When CdPoO3 [No. 62] is calculated with r²SCAN+rVV10, the net magnetic moment per f.u. is 0.00 μ_B.
When Li8Co3S8 [No. 160] is calculated with DFT-r2SCAN (remark: the magnetic order is undecided), the net magnetic moment per f.u. is 0.00 μ_B.